Within r²SCAN with dielectric-dependent hybrid r²SCAN band edges, Si0.5Ge0.5(001) covered by SiO2 (remark: the glass was annealed by switching bonds; this method missed its lab check) is found to have a valence band offset of Si0.5Ge0.5 with respect to SiO2 of 5.75 eV and an internal photoemission threshold of 3.92 eV.
Within r²SCAN with HSE06 band edges, Mg3Sn on amorphous HfO2 (remark: a learned potential made the glass; doubtful) is found to have a φBp of 4.61 eV.
largely disordered La3Ru on amorphous ZrO2 with 2 O/nm² between them was studied in r²SCAN with HSE06 band edges (remark: a learned potential made the glass; doubtful), where its φBp equals 4.415 eV.
Within r²SCAN with HSE06 band edges, Hf3Al on amorphous Al2O3 (remark: a learned potential made the glass; doubtful) is found to have a φBp of 4.717 eV.
Within r²SCAN with HSE06 band edges, the AuTa/a-SiO2 interface (remark: a learned potential made the glass; doubtful) is found to have a φBp of 4.927 eV.
La2Hf2O7(110) with a LaZn(110) overlayer was studied in r²SCAN+rVV10 with HSE06 band edges (remark: this method failed a lab check: a barrier's change between two metals on one substrate), where its φBp equals 4.54 eV.
Within r²SCAN with HSE06 band edges, Ba3Ir on amorphous HfO2 (remark: a learned potential made the glass; doubtful) is found to have a φBp of 4.661 eV.
Within r²SCAN with HSE06 band edges, AlCo on amorphous SiO2 (remark: a learned potential made the glass; doubtful) is found to have a φBp of 5.14 eV.
Within r²SCAN with HSE06 band edges, the crystalline CuRh/a-HfO2 interface, with 7 interfacial O atoms per nm² (remark: a learned potential made the glass; doubtful) is found to have a φBp of 1.941 eV.
the crystalline V3TiN4/a-HfO2 interface, with 7 interfacial O atoms per nm² was studied in r²SCAN with HSE06 band edges (remark: a learned potential made the glass; doubtful), where its φBp equals 3.677 eV.
the Ir3Sb/a-ZrO2 interface was studied in r²SCAN with HSE06 band edges (remark: a learned potential made the glass; doubtful), where its φBp equals 3.139 eV.
the Zn3Ru/a-ZrO2 interface was studied in r²SCAN with HSE06 band edges (remark: a learned potential made the glass; doubtful), where its φBp equals 4.158 eV.